Simulation summary

## Cr (110) (Im-3m) on CdS (110) (F-43m)
r²SCAN+rVV10 results
remark: this method failed a lab check: work of separation
work of interfacial separation: 2.20 J/m2